* Ca2MnIr4Ge3 (space group P-4m2): DFT (r2SCAN) volume of the conventional unit cell (10 atoms) 178.9 Å³, volume per atom 17.89 Å³
* VAlO3 (space group P21/m): hybrid DFT (HSE06) (remark: not the ground state) volume of the unit cell (10 atoms) 108.1 Å³
* Ni2Pd4AgBi (space group P4/mmm): r²SCAN+rVV10 unit-cell volume (8 atoms) 120.9 Å³
* Sc2GaAlO6 (space group P31m): HSE06+D3 cell volume V 309.3 Å³, number of formula units Z 3, volume per atom 10.31 Å³
* Ag2In2S3O (space group Pm): SevenNet-l3i5 (machine-learned potential) unit cell volume 167.5 Å³, number of formula units Z 1
* Ag (space group Fm-3m): SCC-DFTB (tight binding) unit cell volume 77.05 Å³, number of atoms in the cell 4, volume per atom 19.26 Å³
* anatase TiO2 (space group I41/amd): DFT (r2SCAN) unit cell volume 137.5 Å³, number of atoms in the cell 12
* Ta2Ir5RuSi4 (space group I4/mmm): MACE-MPA-0 (machine-learned potential) cell volume 334.1 Å³, number of formula units Z 2
* BaPbTi2O6 (space group Pmm2): DFT (PBEsol) cell volume V 126.5 Å³, number of formula units Z 1
* Y2ScAlO6 (space group P4/mmm): DFT (PBEsol) unit cell volume (Z = 1) 112.8 Å³, volume per atom 11.28 Å³
* Yb3Rh2H12 (space group P-3m1): DFT (r2SCAN) conventional cell volume 164.2 Å³, number of atoms in the cell 17
* CaGeO3 wollastonite (space group P-1): DFT (r2SCAN) volume of the conventional unit cell (Z = 6) 434.1 Å³
* hexagonal MoTe2: r²SCAN+rVV10 unit cell volume (6 atoms) 154.1 Å³
* A15 Nb3Ge (space group Pm-3n): optB88-vdW unit cell volume (Z = 2) 138.6 Å³, volume per atom 17.33 Å³
* Hg5SSe2Te2 (space group R3m): PET-MAD-S 1.6 (machine-learned potential) unit cell volume (hexagonal axes) 938.6 Å³, number of formula units Z 3, volume per atom 31.29 Å³
* IrRu5 (space group Cmmm): DFT (r2SCAN) volume of the conventional unit cell (Z = 2) 164.5 Å³, volume per atom 13.71 Å³
* Ta2CrFe (space group Fm-3m): DFT (PBEsol) cell volume 223.4 Å³, number of formula units Z 4, volume per atom 13.97 Å³
* PdAu2Zn (space group I-4m2): HSEsol unit cell volume 123.8 Å³, number of atoms in the cell 8
* SrIn2As2 (space group R-3m): DFT (PBEsol) volume of the unit cell (hexagonal axes, Z = 3) 419.5 Å³
* BiAsTe (space group P3m1): vdW-DF-cx unit cell volume 270.4 Å³, number of atoms in the cell 9
* Hf2SiRuN4 (space group Pmmm): SCAN (remark: doubtful) cell volume (8 atoms) 83.53 Å³, volume per atom 10.44 Å³
* V2C (space group P-31m): PET-OMat-S (machine-learned potential) unit cell volume 98.89 Å³, number of formula units Z 3
* Cs2K3Zn5As5 (space group P-6m2): r²SCAN+rVV10 conventional cell volume 411.1 Å³, number of formula units Z 1
* OsB2 (space group P63/mmc): mBEEF volume of the conventional unit cell 53.04 Å³, number of atoms in the cell 6, volume per atom 8.841 Å³